Calculated properties

1. Cs₃Sr₂CaF₉ [P-3m1]: r²SCAN mean Bader atomic volume of cesium 35.5 Å³, mean Bader atomic volume of strontium 16.4 Å³, mean Bader atomic volume of calcium 11.5 Å³, mean Bader atomic volume of fluorine 17.4 Å³